Simulation summary

Crystal; Space group; Case; Theory; Remark; Result
β1-K2UF6; -; at 300 K; r2SCAN+U; -; "50% thermal conductivity accumulation frequency 51 cm-1; 90% thermal conductivity accumulation frequency 175 cm-1"
CaMg3GeN4; Cm; -; DFT (r2SCAN); -; "E_above_hull 47 meV/atom; crystal binding energy relative to isolated atoms 4.22 eV per atom; volumetric mass density 3.49 g/cm³"
C14H12O8Zn2; #88; -; r2SCAN+rVV10; -; volumetric mass density 2.21 g/cm³
Ta2RuPtSn2; #122; V_Sn center, in the growth that favours it most; r2SCAN with HSE06 band edges; further charges may be stable; "ΔEf(q = +1) with the Fermi energy at the VBM 3.88 eV; ΔEf(q = 0) with the Fermi energy at the VBM 4.50 eV; ΔEf(q = -1) with the Fermi energy at the VBM 5.35 eV; ΔEf(q = -2) with the Fermi energy at the VBM 6.32 eV; ΔEf(q = -3) with the Fermi energy at the VBM 7.55 eV"
Ba6S5F; #12; -; r2SCAN+rVV10; -; "reflectance at 450 nm 12 %; reflectance at 550 nm 9 %; reflectance at 633 nm 7 %; reflectance at 650 nm 6 %"
PbSn2ZnTe4; #99; at 6 GPa; DFT (r2SCAN); -; cell volume per atom 27.8 Å³/atom
a-Al2HfO5; -; La_Hf center, mean over sites; hybrid DFT (HSE06); "this method missed its lab check; a learned potential made the glass"; "vertical transition level (0 → -1) relative to the valence band maximum 2.59 eV; Ec − E_vert(0→-1) 3.11 eV"
LiNb3O8; #8; -; DFT (r2SCAN); -; "b-axis hole effective mass 2.0 mₑ; effective hole mass along a direction tilted 10° from the normal to the b–c plane 33 mₑ"
ZrTaAs; #62; -; DFT (r2SCAN); -; "CIE 1976 lightness 78; a* -1; CIE b* 3; C* (CIELAB color) 4"
SrScS2; Imma; C2/m order; hybrid DFT (HSE06); -; density of states within about 0.4 eV of the Fermi energy 0.332 states/eV per atom
BaSrPt2Ga2; P-3m1; -; DFT (r2SCAN); -; "CIE 1976 lightness 78; a* -6; CIE b* 4; C* (CIELAB color) 7"
Ca2Mg3Au2; C2/m; -; DFT (r2SCAN); metallic, and in good metals electrons carry most of the heat; "B/G ratio 2.03; longitudinal elastic wave velocity (vl) 3.86 km s⁻¹; transverse elastic wave velocity vt 2.11 km s⁻¹; mean acoustic wave velocity 2.35 km s⁻¹; ΘD 243 K; minimal lattice thermal conductivity (k_min) 0.54 W/mK"
Ca2PdGe3; #69; -; DFT (r2SCAN); -; "intraband plasma frequency 3.29 eV; square root of the mean-square Fermi velocity 5.10 ×10⁵ m/s; bulk resistivity × electron mean free path 24.8 ×10⁻¹⁶ Ω m²; smallest principal plasma frequency 2.47 eV; maximum Drude plasma frequency 3.78 eV; ρ0λ along the best axis 18.7 ×10⁻¹⁶ Ω m²"
Mn2Fe4Al2C; #123; -; DFT (r2SCAN); -; "logarithmic volume derivative of the magnetic moment 1.49; bulk modulus under hydrostatic loading 91.4 GPa"
Np2N; #164; -; DFT (r2SCAN); -; "principal component of the electric field gradient at the nitrogen site -0.80 ×10²¹ V/m²; electric field gradient asymmetry η at the nitrogen nucleus 0.00; N quadrupolar coupling magnitude 0.395 MHz; highest pure quadrupole resonance frequency of nitrogen 0.296 MHz"
MoZn4In8Sn3P15O; #6; -; DFT (r2SCAN); the magnetic order is undecided; magnetic moment per atom 0.04 μB/atom
Cu2B2SeS3; #5; holes; r2SCAN + spin-orbit coupling; -; "thermopower at 300 K for a doping level of 1e+18 cm⁻³ 488 uV/K; thermopower at 300 K for a doping level of 1e+19 cm⁻³ 296 uV/K; thermopower at 300 K for a doping level of 1e+20 cm⁻³ 146 uV/K; thermopower at 300 K for a doping level of 1e+21 cm⁻³ 78 uV/K"
Fe2Ni6Au; #12; -; DFT (r2SCAN); -; magnetic moment per atom 1.14 μB/atom
GeIrTe; P21/c; -; DFT (r2SCAN); -; "√⟨u_a²⟩ of Ge at 298 K 0.066 Å; rms displacement of Ge along the b axis at 298 K 0.064 Å; u_rms,∥c(Ge, 298 K) 0.064 Å; √⟨u_a²⟩ of Ir at 298 K 0.056 Å; rms displacement of Ir along the b axis at 298 K 0.054 Å; u_rms,∥c(Ir, 298 K) 0.055 Å"
ThCoGe2; #71; -; DFT (r2SCAN); -; "volumetric mass density 9.77 g/cm³; decomposition energy (negative if stable) 54 meV/atom; crystal binding energy relative to isolated atoms 5.19 eV per atom; DOS at the Fermi level 0.42 per eV per atom"
C19H16AuClN2; #9; -; r2SCAN+rVV10; -; "E_above_hull 210 meV/atom; crystal binding energy relative to isolated atoms 5.10 eV per atom; volumetric mass density 2.10 g/cm³; heat of formation with spin-orbit effects included -0.009 eV per atom"
Hf6NO; #148; -; hybrid DFT (HSE06); -; cell volume per atom 17.4 Å³/atom
BaCa2P2(20-21) slab; #164; -; r2SCAN+rVV10; -; E_surf 0.76 J m⁻²
LiRuC2O6; #148; -; WC; doubtful: it includes the strain energy of another functional's geometry; formation energy from the elements -1.38 eV per atom
Te8S; #5; -; hybrid DFT (HSE06); -; calculated band gap 0.81 eV
Ca2FeSn2; #12; -; DFT (r2SCAN); -; "3d-projected local density of states at the Fermi level per eV per calcium atom 0.13; 3d-projected local density of states at the Fermi level per eV per iron atom 0.43; 5s-projected local density of states at the Fermi level per eV per tin atom 0.009; 5p-projected local density of states at the Fermi level per eV per tin atom 0.17"
Lu2SnAt2; #166; -; r2SCAN+rVV10; -; "average Bader volume per Lu atom 16.9 Å³; average Bader volume per Sn atom 40.2 Å³; average Bader volume per At atom 49.9 Å³"
SrIrF6; #2; -; DFT (r2SCAN); -; "E_above_hull 0.0 meV/atom; crystal binding energy relative to isolated atoms 4.46 eV per atom; volumetric mass density 6.34 g/cm³; heat of formation with spin-orbit effects included -2.709 eV per atom"
V3Cr2Co; #123; -; DFT (r2SCAN); -; volumetric mass density 7.08 g/cm³
La2CoAlO6; R-3; (11-20) surface, 5.4 Å film; DFT (r2SCAN); -; surface EA 4.68 eV
Cu2ZnSnTe3Se; #8; -; hybrid DFT (HSE06); -; "calculated lowest direct bandgap 0.53 eV; calculated E_gap with SO coupling 0.25 eV; calculated minimum direct band gap with spin-orbit coupling 0.37 eV"
Sr2Hf3O8; #12; holes; HSE06 + spin-orbit coupling; -; "thermopower at 300 K for a doping level of 1e+18 cm⁻³ 696 uV/K; thermopower at 300 K for a doping level of 1e+19 cm⁻³ 498 uV/K; thermopower at 300 K for a doping level of 1e+20 cm⁻³ 301 uV/K; thermopower at 300 K for a doping level of 1e+21 cm⁻³ 119 uV/K"